{"compound": "Sr₂SnO₄", "space_group": "Cmce", "method": "r2SCAN with HSE06 band edges", "p-type doping limit above the VBM [eV]": 1.06, "n-type doping limit (E_CBM − E_F) [eV]": 0.21}